Simulation summary

We ran r2SCAN+rVV10 on ordered Hg0.25Zn0.75Te (space group #31) (calculated at 300 K) and found that its frequency at which the normalised accumulated lattice thermal conductivity reaches 50% is 22 1/cm and its frequency at which the normalised accumulated lattice thermal conductivity reaches 90% is 79 1/cm.

We ran DFT (r2SCAN) on the nickel cobalt vanadium sulfide NiCoVS4 (space group #74) and found that its maximum ρλ over the transport axes is 29.2 ×10⁻¹⁶ Ω m² and its degree of spin polarization of the current is -3 %.

When Sr2ScBiSn2O9 (space group #65) is calculated with DFT (r2SCAN), the volumetric mass density is 6.671 g cm⁻³, the avg. NN distance rNN is 2.163 Å, the lattice parameter along the a axis is 5.738 Å, the cell parameter along the b axis is 17.24 Å, the lattice constant c is 4.078 Å and the ⟨d⟩ from the Sr site to its 12 NNs is 2.902 Å.

When the lanthanum tin fluoride La2SnF8 (space group #12) is calculated with DFT (r2SCAN), the effective mass of holes in the b direction is 1.6 m₀ and the effective hole mass along the crystallographic c axis is 36 m₀.

We ran DFT (r2SCAN) on RuSbAs (space group #31) and found that its vibrational free energy at 50 K is 34 meV per atom, its vibrational free energy at 100 K is 31 meV per atom, its vibrational free energy at 200 K is 15 meV per atom, its vibrational free energy at 298 K is -11 meV per atom, its vibrational free energy at 600 K is -135 meV per atom and its vibrational free energy at 1000 K is -358 meV per atom.

When the indium aluminum molybdenum oxide InAlMoO6 (space group #102) (calculated at 300 K) is calculated with DFT (r2SCAN), the size of cubic forces relative to harmonic forces in per cent for classical thermal motion is 13, the four-phonon percentage of the total scattering rate of heat-carrying phonons is 4 and the percentage of κ_lat carried by phonon coherences is 8.

When the (11-24) surface of samarium palladium antimonide SmPdSb (space group #194) (SmPdSb termination above SmPdSb) is calculated with DFT (r2SCAN), the surface energy σ is 0.9 J m⁻².

When Cu2CoSiS4 (space group Pmn21) is calculated with DFT (r2SCAN), the hull distance is 0.0 meV per atom, the cohesive energy of the solid is 4.19 eV/atom and the volumetric mass density is 4.04 g cm⁻³. As measured, Cu2CoSiS4 (tetragonal, I-42m) has a density of 3.96 g/cm³ (calculated from X-ray cell).

We ran r2SCAN with HSE06 band edges on the Zn_Mg defect in magnesium zinc nitride MgZn2N2 (space group #164) (in equilibrium with the host's decomposition products) and found that its formation energy for EF in the middle of the band gap is 0.74 eV.

We ran hybrid DFT (HSE06) on a nearest-neighbor B_Si–V_Si pair in Si (remark: the host may rearrange around v_Si(-2)) and found that its pairing energy (EF at the CBM, energy cost of separating the pair) is -0.48 eV.

We ran r2SCAN+rVV10 on a self-trapped electron in C18H12Lu2O14 (space group P-1) (remark: the carrier may be free) and found that its trapping energy E_trap is 0.57 eV, its depth of the level below the bottom of the conduction band is 1.29 eV and its distortion energy E_dist is 0.72 eV.

We ran DFT (r2SCAN) on Rb2Pd(IO3)6 (space group #148) and found that its cell volume per atom is 16 A^3/atom.